DFT results

When ScCoIr2B2 [Cccm] is calculated with PBEsol+DMFT, the electronic heat capacity coefficient γ is 6.726 mJ/(mol K²).

We ran PBEsol+DMFT on tetragonal PtNiAgAl3 [P4mm, no. 99] and found that its electronic heat capacity coefficient γ is 4.332 mJ/(mol K²).

We ran PBEsol+DMFT on ZrTaNb9 [Cm] and found that its electronic heat capacity coefficient γ is 47.05 mJ/(mol K²).

We ran PBEsol+DMFT on Ti2Ag5 [I4/mmm] and found that its electronic heat capacity coefficient γ is 6.629 mJ/(mol K²).

When PdCuAsO [P4/nmm] (+0.75% biaxial strain in the (001) plane) is calculated with PBEsol+DMFT, the electronic heat capacity coefficient γ is 10.104 mJ/(mol K²).

We ran PBEsol+DMFT on orthorhombic HfTi2O [Cmmm, no. 65] and found that its electronic heat capacity coefficient γ is 5.944 mJ/(mol K²).

We ran PBEsol+DMFT on cubic HfNb3Co8Cu4 [Pm-3m, no. 221] and found that its electronic heat capacity coefficient γ is 14.11 mJ/(mol K²).

When tetragonal TaTiCrRu [P4mm, no. 99] is calculated with PBEsol+DMFT, the electronic heat capacity coefficient γ is 9.032 mJ/(mol K²).

We ran PBEsol+DMFT on Rh3In [I4/mmm] and found that its electronic heat capacity coefficient γ is 9.948 mJ/(mol K²).

When ZrTiCuIn [P4mm] is calculated with PBEsol+DMFT, the electronic heat capacity coefficient γ is 8.668 mJ/(mol K²).

When the tetragonal TaNb2 (001) surface [I4/mmm, no. 139] (t_film = 4.9 Å) is calculated with PBEsol+DMFT, the electronic heat capacity coefficient γ is 7.056 mJ/(mol K²).

When the (100) surface of Ni5Zn2As [I4/mmm] (3.6 Å film) is calculated with PBEsol+DMFT, the electronic heat capacity coefficient γ is 44.064 mJ/(mol K²).

When alpha-Ti [P63/mmc] (+4.5% shear strain between [11-20] and [1-100]) is calculated with PBEsol+DMFT, the electronic heat capacity coefficient γ is 3.203 mJ/(mol K²). Experimentally, unstrained Ti (P63/mmc) has a Sommerfeld coefficient of 3.32 mJ/(mol K²) (normal state, critically selected value, low-temperature calorimetry).

When cubic ScNi5 [F-43m, no. 216] is calculated with PBEsol+DMFT, the electronic heat capacity coefficient γ is 34.950 mJ/(mol K²).

When tetragonal ZrRuPdSi2 [I-4m2, no. 119] is calculated with PBEsol+DMFT, the electronic heat capacity coefficient γ is 5.400 mJ/(mol K²).

When orthorhombic manganese tetraboride (MnB4) [Pnnm, no. 58] ((100) plane strained biaxially by +2%) is calculated with PBEsol+DMFT, the electronic heat capacity coefficient γ is 11.680 mJ/(mol K²).